r2SCAN predicts that YCo2RuC (P4/mmm, No. 123) has an energy above hull of 146 meV/atom, a cohesive energy of 5.60 eV/atom, a states at Fermi level of 0.44 per eV per atom, an unenhanced Sommerfeld coefficient of 5.15 mJ/(mol K²) and a density of 8.27 g/cm³. r2SCAN+rVV10 gives PbAl(OH)2F3 (P-1) a vibrational entropy (50 K) of 18.0 J/(mol K), a vibrational entropy (100 K) of 49.5 J/(mol K), a vibrational entropy (200 K) of 112.5 J/(mol K), a vibrational entropy (298 K) of 165.6 J/(mol K), a vibrational entropy (600 K) of 283.5 J/(mol K) and a vibrational entropy (1000 K) of 383.4 J/(mol K). r2SCAN gives Mg2PdSn (P63/mmc) an energy above hull of 33 meV/atom, a cohesive energy of 3.15 eV/atom, a states at Fermi level of 0.21 per eV per atom, an unenhanced Sommerfeld coefficient of 2.00 mJ/(mol K²), a density of 5.77 g/cm³ and a formation energy with spin-orbit coupling of -0.450 eV/atom. r2SCAN+rVV10 predicts that KMnPu2Se4 (Cmcm, No. 63) has an energy above hull of 41 meV/atom, a cohesive energy of 4.44 eV/atom, a states at Fermi level of 0.70 per eV per atom, an unenhanced Sommerfeld coefficient of 13.20 mJ/(mol K²), a density of 6.76 g/cm³ and a formation energy with spin-orbit coupling of -1.586 eV/atom. PBEsol+DMFT gives NbFe (Pm-3m, No. 221) an electronic heat capacity coefficient γ of 21.88 mJ/(mol K²). r2SCAN gives Zn4MnSe5 (R3m, No. 160) an isochoric heat capacity (50 K) of 84 J/(mol K), an isochoric heat capacity (100 K) of 166 J/(mol K), an isochoric heat capacity (200 K) of 222 J/(mol K), an isochoric heat capacity (298 K) of 237 J/(mol K), an isochoric heat capacity (600 K) of 246 J/(mol K) and an isochoric heat capacity (1000 K) of 248 J/(mol K). r2SCAN gives TaNbV2Ni2 (Amm2, No. 38) an energy above hull of 16 meV/atom, a cohesive energy of 5.70 eV/atom, a states at Fermi level of 0.85 per eV per atom, an unenhanced Sommerfeld coefficient of 12.06 mJ/(mol K²), a density of 9.90 g/cm³ and a formation energy with spin-orbit coupling of -0.195 eV/atom. r2SCAN+U gives NaCu2SnF8 (Cmmm, No. 65) an energy above hull of 86 meV/atom, a states at Fermi level of 0.32 per eV per atom, an unenhanced Sommerfeld coefficient of 9.0 mJ/(mol K²), a density of 4.39 g/cm³ and a formation energy with spin-orbit coupling of -2.292 eV/atom. r2SCAN gives CaZr(BO3)2 (R-3, No. 148) an isochoric heat capacity (50 K) of 19 J/(mol K), an isochoric heat capacity (100 K) of 63 J/(mol K), an isochoric heat capacity (200 K) of 124 J/(mol K), an isochoric heat capacity (298 K) of 160 J/(mol K), an isochoric heat capacity (600 K) of 212 J/(mol K) and an isochoric heat capacity (1000 K) of 234 J/(mol K). r2SCAN+rVV10 gives amorphous Sn0.46In0.27Hf0.16Ga0.11O1.81 (remark: a learned potential made the glass) a vibrational entropy at 300 K of 2.45 k_B per atom and a zero-point energy of 66.6 meV/atom. r2SCAN predicts that Sr2LaMg2In2 (R-3m, No. 166) has an energy above hull of 49 meV/atom, a cohesive energy of 2.64 eV/atom, a states at Fermi level of 0.40 per eV per atom, an unenhanced Sommerfeld coefficient of 6.58 mJ/(mol K²) and a density of 3.98 g/cm³. r2SCAN gives Y2Ir3Al5 (Cmc21, No. 36) an energy above hull of 90 meV/atom, a cohesive energy of 5.65 eV/atom, a states at Fermi level of 0.45 per eV per atom, an unenhanced Sommerfeld coefficient of 10.6 mJ/(mol K²), a density of 8.29 g/cm³ and a formation energy with spin-orbit coupling of -0.884 eV/atom. r2SCAN gives CoInCrS3 (P21/m, No. 11) an energy above hull of 153 meV/atom, a cohesive energy of 3.88 eV/atom, a states at Fermi level of 0.14 per eV per atom, an unenhanced Sommerfeld coefficient of 1.92 mJ/(mol K²) and a density of 4.50 g/cm³. r2SCAN predicts that YPtSb (F-43m, No. 216) has a mean linear thermal expansion coefficient at 300 K of 9.811 10⁻⁶/K, a mean Grüneisen parameter at 300 K of 1.891, a heat capacity at constant pressure at 300 K of 73.38 J/(mol K) and an entropy at 298.15 K of 116.91 J/(mol K). r2SCAN gives K2C2O4·H2O (C2/c, No. 15) a vibrational entropy (50 K) of 25 J/(mol K), a vibrational entropy (100 K) of 77 J/(mol K), a vibrational entropy (200 K) of 161 J/(mol K), a vibrational entropy (298 K) of 222 J/(mol K), a vibrational entropy (600 K) of 355 J/(mol K) and a vibrational entropy (1000 K) of 472 J/(mol K). r2SCAN predicts that TiVMo3 (Cmcm, No. 63) has an energy above hull of 35 meV/atom, a cohesive energy of 5.36 eV/atom, a states at Fermi level of 0.90 per eV per atom, an unenhanced Sommerfeld coefficient of 10.60 mJ/(mol K²) and a density of 8.50 g/cm³. r2SCAN predicts that Ir5Sn7 (I4mm, No. 107) has an energy above hull of 3 meV/atom, a cohesive energy of 5.14 eV/atom, a states at Fermi level of 0.35 per eV per atom, an unenhanced Sommerfeld coefficient of 10.0 mJ/(mol K²), a density of 12.44 g/cm³ and a formation energy with spin-orbit coupling of -0.250 eV/atom. PBEsol+DMFT predicts that CoAu2CuSn2 (Immm, No. 71) (remark: not the ground state) has an electronic heat capacity coefficient γ of 17.196 mJ/(mol K²). PBEsol+DMFT gives TiVSn2S8 (P2/m, No. 10) (+2% biaxial strain in (001), no Poisson relaxation) an electronic heat capacity coefficient γ of 33.34 mJ/(mol K²). r2SCAN gives RhB (P63/mmc, No. 194) an energy above hull of 0.0 meV/atom, a cohesive energy of 6.25 eV/atom, a states at Fermi level of 0.13 per eV per atom, an unenhanced Sommerfeld coefficient of 0.60 mJ/(mol K²) and a density of 9.35 g/cm³. r2SCAN gives BaAgO2 (Cmcm) an energy above hull of 52 meV/atom, a cohesive energy of 4.22 eV/atom, a states at Fermi level of 0.16 per eV per atom, an unenhanced Sommerfeld coefficient of 1.48 mJ/(mol K²) and a density of 6.36 g/cm³. r2SCAN gives Er2Mg2Ru (I4/mmm) an isochoric heat capacity (50 K) of 44.5 J/(mol K), an isochoric heat capacity (100 K) of 89.0 J/(mol K), an isochoric heat capacity (200 K) of 113.5 J/(mol K), an isochoric heat capacity (298 K) of 119.5 J/(mol K), an isochoric heat capacity (600 K) of 123.5 J/(mol K) and an isochoric heat capacity (1000 K) of 124.0 J/(mol K). r2SCAN, harmonic, at constant volume predicts that LaNiCuSn2 (P4/nmm, No. 129) has a harmonic heat capacity at 298 K by r2SCAN of 120.0 J/(mol K). r2SCAN predicts that co-substituted Cu3Sn (Zn on 15/30 Cu sites, In on 3/10 Sn sites) (remark: it fails the test of stability) has a volume change on forming from the elements of -3.79 %, a heat of formation of 0.0266 eV/atom and an energy above competing phases of 0.1170 eV/atom.